Simulation summary

## Cu2Zn7 [P-31m]
r2SCAN results
unscreened plasma energy of free electrons: 8.57 eV
lowest plasmon: 12.18 eV
plasmonic quality −ε1/ε2 at 633 nm: 1.2
sunlight absorbed by an opaque piece: 18 %
daylight through a 10 nm film: 16 %
width of hyperbolic range: 0.00 eV

## TaV6Mo5 [Cmmm]
r2SCAN results
unscreened plasma energy of free electrons: 6.34 eV
least unscreened plasma energy over polarisations: 5.67 eV
lowest plasmon: 11.22 eV
plasmonic quality −ε1/ε2 at 633 nm: 0.01
sunlight absorbed by an opaque piece: 33 %
daylight through a 10 nm film: 15 %

## Pt3Cu2In [Cmmm]
r2SCAN results
unscreened plasma energy of free electrons: 6.31 eV
least unscreened plasma energy over polarisations: 5.97 eV
plasmonic quality −ε1/ε2 at 633 nm: 0.26
sunlight absorbed by an opaque piece: 36 %
daylight through a 10 nm film: 26 %
width of hyperbolic range: 0.00 eV

## Sc3TaRh12 [P4/mmm]
r2SCAN results
unscreened plasma energy of free electrons: 5.14 eV
least unscreened plasma energy over polarisations: 4.88 eV
lowest plasmon: 9.76 eV
plasmonic quality −ε1/ε2 at 633 nm: 0.60
sunlight absorbed by an opaque piece: 32 %
daylight through a 10 nm film: 20 %